Computed values

pectolite (NaCa₂Si₃O₈(OH)), oxygen vacancy, crystallographic site 2i, (x, y, z) = (0.04, 0.99, 0.19); hybrid DFT (HSE06) (remark: further charges may be stable); (0/2+) level relative to the valence band maximum 2.71 eV; (0/2+) level's depth below the conduction band minimum 4.05 eV
orthorhombic-I hafnium dioxide (#61), tantalum atom occupying a hafnium lattice site; r²SCAN with HSE06 band edges; (0/1+) level relative to the valence band maximum 4.66 eV; (0/1+) level's depth below the conduction band minimum 1.31 eV; (1−/0) level relative to the valence band maximum 5.05 eV